DFT results

Q: What does r2SCAN give for SrAgPoF in P4/nmm?
A: The mean Bader charge (Sr) is 1.61 e, the mean Bader charge (Ag) is 0.11 e, the mean Bader charge (Po) is -0.83 e and the mean Bader charge (F) is -0.89 e.

Q: What does r2SCAN give for Co3TiZr3 in No. 12?
A: The mean Bader charge (Zr) is 1.29 e, the mean Bader charge (Ti) is 1.06 e and the mean Bader charge (Co) is -1.64 e.

Task: estimate the r2SCAN result for ZrLa3P5 in No. 193.
Answer: mean Bader charge (La) 1.67 e, mean Bader charge (Zr) 1.68 e and mean Bader charge (P) -1.34 e

Task: estimate the r²SCAN+rVV10 result for Hg3MgS4 in No. 215.
Answer: mean Bader charge (Mg) 1.67 e, mean Bader charge (Hg) 0.59 e and mean Bader charge (S) -0.86 e

Q: What does r²SCAN+rVV10 give for BiBa6Sb2Br3 in No. 12?
A: The mean Bader charge (Ba) is 1.35 e, the mean Bader charge (Bi) is -1.79 e, the mean Bader charge (Sb) is -1.84 e and the mean Bader charge (Br) is -0.88 e.

Q: What does r2SCAN give for Al2Ti4ON in No. 164?
A: The mean Bader charge (Ti) is 1.24 e, the mean Bader charge (Al) is -0.82 e, the mean Bader charge (O) is -1.47 e and the mean Bader charge (N) is -1.87 e.

Task: estimate the r2SCAN result for L10 CoNi in P4/mmm.
Answer: mean Bader charge (Co) 0.14 e and mean Bader charge (Ni) -0.14 e

Task: estimate the r²SCAN+U result for Zr2MnNaF11 in No. 12.
Answer: mean Bader charge (Na) 0.92 e, mean Bader charge (Mn) 1.70 e, mean Bader charge (Zr) 2.90 e and mean Bader charge (F) -0.77 e